Calculated properties

At the TPSS level, InAlAsSb in P-4m2, #115 shows a volume of the unit cell of 234.2 Å³ and a number of atoms in the cell of 8.
According to PBEsol, Ru2NiAl3 in Cmmm, #65 has a volume of the conventional unit cell (12 atoms) of 152.7 Å³.
According to r2SCAN, Ti4PSe5 in C2/m, #12 has a conventional cell volume of 398.2 Å³ and a number of atoms in the cell of 20.
According to r2SCAN, Ba2B2O5 (barium pyroborate) in Pbcn, #60 has a cell volume V of 495.0 Å³, a number of atoms in the cell of 36 and a volume per atom of 13.75 Å³.
According to r2SCAN, zinc-blende chromium nitride has a cell volume of 84.64 Å³, a number of atoms in the cell of 8 and a volume per atom of 10.58 Å³.
At the PBEsol+D3(BJ) level, anti-K2NiF4-type Ca4Sb2O shows a unit-cell volume (14 atoms) of 334.2 Å³ and a volume per atom of 23.87 Å³.
At the r2SCAN level, TiVWB6 in P-6m2, #187 shows a unit cell volume (9 atoms) of 74.97 Å³.
According to r2SCAN+U+rVV10, Co4Mn9O26 in P321, #150 has a unit cell volume of 836.9 Å³ and a number of atoms in the cell of 78.
At the PBEsol level, RbLiSeO4 in F-43m shows a unit-cell volume (28 atoms) of 531.6 Å³.
At the LDA level, ordered Sn0.5Ge0.4Si0.1 in I-4, #82 shows a unit-cell volume of 539.3 Å³, a number of atoms in the cell of 20 and a volume per atom of 26.97 Å³.
According to MACE-MPA-0 (machine-learned potential), Mn2FeNi in Pmm2 has a volume of the conventional unit cell of 43.61 Å³ and a number of formula units Z of 1.
According to r2SCAN, CsGaS2-mC16 has a cell volume (Z = 4) of 505.1 Å³.
At the PBEsol level, Hf4PtPd in P4/mmm, #123 shows a volume of the conventional unit cell (Z = 1) of 113.0 Å³.
At the r2SCAN level, LaCuO2 in P63/mmc, #194 shows a unit cell volume (Z = 2) of 144.7 Å³.
At the r2SCAN+rVV10 level, GeH3AsO6 in P63, #173 shows a cell volume (22 atoms) of 191.8 Å³.
According to PET-MAD-S 1.6 (machine-learned potential), GeSi2O6 in C222, #21 has a volume of the unit cell of 261.4 Å³ and a number of formula units Z of 2.
At the r2SCAN level, MnPt15 in Pm-3m, #221 shows a conventional cell volume (Z = 1) of 247.5 Å³.
At the r2SCAN level, Sn2Ge2RuP4 in P1, #1 shows a volume of the unit cell (Z = 1) of 180.8 Å³ and a volume per atom of 20.08 Å³.
According to r2SCAN, Li2PdH6 in Fm-3m, #225 has a cell volume of 297.0 Å³ and a number of atoms in the cell of 36.
At the PBEsol level, Ag2CoSn in P4/nmm, #129 shows a volume of the conventional unit cell of 127.8 Å³ and a number of formula units Z of 2.
At the PBE level, PdNi3GeSi3 in Pm, #6 shows a unit cell volume of 106.7 Å³, a number of formula units Z of 1 and a volume per atom of 13.34 Å³.
According to PBEsol, Ga3NPAs in Cm, #8 has a unit cell volume of 209.8 Å³ and a number of formula units Z of 2.
According to SevenNet-0 (machine-learned potential), Pb3HfSn2O9 in Cmmm, #65 has a volume of the conventional unit cell of 425.3 Å³ and a number of formula units Z of 2.
According to PBE, Cs4TlVP4 in I222, #23 has a unit cell volume (20 atoms) of 729.3 Å³ and a volume per atom of 36.47 Å³.
According to WC, NaSbSe2 in R-3m, #166 has a volume of the conventional unit cell (hexagonal axes, 12 atoms) of 310.2 Å³.
According to MACE-MPA-0 (machine-learned potential), BiSbTe2O7 in C2 has a conventional cell volume (Z = 2) of 388.4 Å³.
According to rVV10, VSb3Se8 in R-3m has a unit cell volume (hexagonal axes) of 958.8 Å³ and a number of atoms in the cell of 36.
According to rigid-ion Morse (force field), Sr2ZrSnO6 in P4mm, #99 has a cell volume (Z = 1) of 139.5 Å³.
According to GFN1-xTB (tight binding), wurtzite gallium arsenide has a cell volume V of 96.34 Å³ and a number of formula units Z of 2.
At the HSE06 level, PON (phosphorus oxynitride) in Pnma, #62 shows a volume of the unit cell (Z = 4) of 162.5 Å³.
At the r2SCAN level, EuSn2 in P-3m1, #164 (remark: doubtful: it relaxed to a cell whose proportions differ from the given one's by over 8%) shows a unit cell volume (Z = 1) of 94.10 Å³.
According to PBEsol, V7Cu in I4/mmm, #139 has a unit cell volume of 204.5 Å³ and a number of formula units Z of 2.